orthorhombic Al3Sr3Ge2 [Cmcm]
functional: r²SCAN
C44: 33.5 GPa
C55: 41.6 GPa
C66: 30.5 GPa

SrMgAu2Zn [I-4m2]
functional: r²SCAN
C11: 77.4 GPa
C12: 51.9 GPa
C13: 55.2 GPa
C33: 98.8 GPa
C44: 25.3 GPa
C66: 18.7 GPa

orthorhombic UAgCsTe3 [Cmcm]
functional: r2SCAN+rVV10
C11: 51.7 GPa
C12: 16.1 GPa
C13: 9.3 GPa
C22: 28.3 GPa
C23: 15.2 GPa
C33: 74.3 GPa

orthorhombic Sr2PO3N [Pnma]
functional: r²SCAN
C44: 15.9 GPa
C55: 54.9 GPa
C66: 56.8 GPa

monoclinic In4MnZnS8 [Cm]
functional: r2SCAN+rVV10
C11: 59.0 GPa
C12: 22.5 GPa
C13: 23.9 GPa
C22: 97.9 GPa
C23: 43.3 GPa
C33: 94.7 GPa

monoclinic TaMnS4 [C2/m]
functional: r2SCAN+rVV10
C46: -12.2 GPa

orthorhombic RhAg3F8 [C222]
functional: r²SCAN
C44: 8.1 GPa
C55: 8.7 GPa
C66: 3.5 GPa

orthorhombic ZnCuV2 [Pmma]
functional: r²SCAN
C44: 49.1 GPa
C55: 97.8 GPa
C66: 72.4 GPa

tetragonal CuLi3O3 [P42/mnm]
functional: r²SCAN
C11: 126 GPa
C12: 69.7 GPa
C13: 62.9 GPa
C33: 132 GPa
C44: 32.4 GPa
C66: 69.8 GPa

Zr6CrTe2 [P-62m]
functional: r²SCAN
C11: 178 GPa
C12: 90.6 GPa
C13: 78.5 GPa
C33: 129 GPa
C44: 69.0 GPa

orthorhombic NiCeGe2 [Cmcm]
functional: r²SCAN
C11: 150 GPa
C12: 63.7 GPa
C13: 50.1 GPa
C22: 170 GPa
C23: 75.0 GPa
C33: 177 GPa

tetragonal Pd4HfMg3 [I4/mmm]
functional: r²SCAN
C11: 181 GPa
C12: 64.7 GPa
C13: 103 GPa
C33: 128 GPa
C44: 52.6 GPa
C66: 20.5 GPa

orthorhombic Al4NiBa [Pmma]
functional: r²SCAN
C44: 44.8 GPa
C55: 32.1 GPa
C66: 71.2 GPa

monoclinic BiLa4PS2 [P2/m]
functional: r2SCAN+rVV10
C46: 23.3 GPa

tetragonal GaCr4 [I4/m]
functional: r²SCAN
C16: 22.9 GPa

rhombohedral RbCdN3O6 [R3]
functional: r²SCAN
C15: -0.4 GPa

tetragonal Ba6Rb2Sb5HO [I4/mcm]
functional: r2SCAN+rVV10
C11: 56.2 GPa
C12: 14.9 GPa
C13: 17.6 GPa
C33: 39.4 GPa
C44: 18.2 GPa
C66: 15.8 GPa

quasi-skutterudite Sn13Rh4Ca3
functional: r²SCAN
C11: 138 GPa
C12: 50.5 GPa
C44: 22.3 GPa
experiment: C11 139.1 GPa (ternary stannide, 200 K), C12 73.3 GPa (ternary stannide, 200 K), C44 18.6 GPa (ternary stannide, 200 K)

tetragonal CuBO2 [I-42d]
functional: r²SCAN
C11: 337 GPa
C12: 171 GPa
C13: 174 GPa
C33: 318 GPa
C44: 75.2 GPa
C66: 92.4 GPa

trigonal La3As2Se [P-3m1]
functional: r2SCAN+rVV10
C11: 128 GPa
C12: 38.5 GPa
C13: 53.4 GPa
C33: 109 GPa
C44: 59.1 GPa
C14: 21.7 GPa

orthorhombic lanthanum aluminium oxide [Cmcm]
functional: r²SCAN
C11: 170 GPa
C12: 65.0 GPa
C13: 101 GPa
C22: 176 GPa
C23: 102 GPa
C33: 225 GPa

C4H12Cu3Mo2N2O10 [P-1]
functional: r2SCAN+U+rVV10
C24: 7.2 GPa
C25: 6.2 GPa
C26: -9.1 GPa
C34: -7.5 GPa
C35: 5.9 GPa
C36: -5.4 GPa

orthorhombic Ge2ON2 [Cmc21]
functional: r²SCAN
C11: 183 GPa
C12: 42.8 GPa
C13: 31.8 GPa
C22: 159 GPa
C23: 16.9 GPa
C33: 253 GPa

rhombohedral Ni2CuAsO6 [R3]
functional: r2SCAN+U and HSE06
C11: 344 GPa
C12: 151 GPa
C13: 125 GPa
C33: 296 GPa
C44: 83.5 GPa
C14: 12.5 GPa

Mg(HSeO3)2 [P21/c]
functional: r²SCAN
C11: 97.1 GPa
C12: 15.7 GPa
C13: 21.2 GPa
C22: 58.8 GPa
C23: 40.5 GPa
C33: 71.2 GPa

monoclinic In2Zn4Zr3 [C2/m]
functional: r²SCAN
C46: 5.3 GPa

triclinic Sc6CoBr10 [P-1]
functional: r2SCAN+rVV10
C11: 69.2 GPa
C12: 13.8 GPa
C13: 12.9 GPa
C22: 60.5 GPa
C23: 14.4 GPa
C33: 57.5 GPa

hexagonal Al3Sr [P63/mmc]
functional: r²SCAN
C11: 102 GPa
C12: 32.4 GPa
C13: 34.2 GPa
C33: 104 GPa
C44: 38.7 GPa

monoclinic TiAg2Te3 [C2/m]
functional: r2SCAN+rVV10
C44: 22.5 GPa
C55: 22.0 GPa
C66: 8.9 GPa
C15: 5.9 GPa
C25: 8.8 GPa
C35: 7.1 GPa

triclinic La2Te4SO14 [P-1]
functional: r²SCAN
C11: 132 GPa
C12: 23.5 GPa
C13: 18.1 GPa
C22: 57.1 GPa
C23: 35.9 GPa
C33: 60.7 GPa

triclinic C10H12S4 [P-1]
functional: r2SCAN+rVV10
C11: 36.3 GPa
C12: 5.9 GPa
C13: 13.6 GPa
C22: 26.0 GPa
C23: 4.5 GPa
C33: 19.8 GPa

monoclinic Sn3Ni7 [C2/m]
functional: r²SCAN
C46: 2.5 GPa